DFT results

* Na2B2Se7 [C2/c]: r2SCAN shifted to the HSE06 gap refractive index at long wavelengths 2.39, electronic permittivity 5.73, refractive index at 589 nm 2.59, birefringence at long wavelengths 0.455, birefringence at 589 nm 0.638, onset of direct absorption at 1 per μm 2.73 eV